{"compound": "cubic Ra7Ti8O24", "space_group": "Pm-3m", "method": "r2SCAN+rVV10", "remark": "the magnetic order is undecided", "net magnetic moment [μB/formula unit]": 2.00}